Computed values

- MgAgAlSe3 (Cm): HSE06 hybrid DFT minimum distance from Mg to its nearest neighbors 2.533 Å, maximum first-shell Mg–neighbour separation r$_{max}$ 2.619 Å